LiOH·2H2O (space group P1) was studied in r2SCAN+rVV10, where its total magnetic moment equals 0.00 μB per formula unit.

Within r2SCAN+rVV10, AuVSe$_{3}$ (space group P2$_{1}$/m, monoclinic) (remark: the magnetic order is undecided) is found to have a total spin moment of 1.10 μB/formula unit.

marcasite-type iron diselenide (space group Pnnm, orthorhombic) was studied in rev-vdW-DF2, where its magnetic moment equals 0.00 μB per formula unit.

Within rev-vdW-DF2, TaMoSe (space group P4/nmm, tetragonal) is found to have a net moment of 0.00 μB/formula unit.

Ta3VS7Se (space group P3m1) was studied in PBE+D3(BJ) (remark: another spin order may be lower), where its total spin moment equals 0.79 μB/formula unit.

Zr3Mn2Co6GeSb4 (space group R3m) was studied in r2SCAN meta-GGA (remark: the magnetic order is undecided), where its magnetic moment equals 8.45 μB/formula unit.

Mn$_{3}$Co$_{4}$Al (space group Cmcm, orthorhombic) was studied in r2SCAN meta-GGA (remark: another spin order may be lower), where its total magnetic moment per formula unit equals 12.06 μB.

Ca4ZnSe5 (space group R3m) was studied in r2SCAN+rVV10, where its total spin moment equals 0.00 μB per formula unit.

Within DFT (PBEsol), Pb$_{2}$TiNbO$_{6}$ (space group P4/mmm, tetragonal) is found to have a total magnetic moment of 0.00 μB per formula unit.

La$_{6}$PtAu$_{2}$N (space group P2$_{1}$/c, monoclinic) was studied in r2SCAN meta-GGA, where its net magnetisation equals 0.43 μB per formula unit.

Within r2SCAN meta-GGA, Pr$_{2}$ZnGe$_{4}$ (space group Pnma, orthorhombic) (remark: 4f moments left out) is found to have a net moment of 0.00 μB/formula unit.

Within r2SCAN meta-GGA, KBiP2S6 (space group P21) is found to have a magnetic moment per formula unit of 0.00 μB.

Within r2SCAN+U, NiF$_{3}$ (nickel trifluoride) (space group C2/c, monoclinic) is found to have a net moment per formula unit of 1.0 μB.

FePdAs (space group P4/nmm, tetragonal) was studied in DFT (PBEsol), where its magnetic moment per formula unit equals 0.95 μB.

Co$_{2}$NiCu (space group P3m1, trigonal) was studied in r2SCAN meta-GGA (remark: another spin order may be lower), where its magnetic moment equals 4.23 μB per formula unit.

Within r2SCAN meta-GGA, KAg$_{5}$F$_{8}$ (space group P1, triclinic) is found to have a total spin moment of 0.00 μB per formula unit.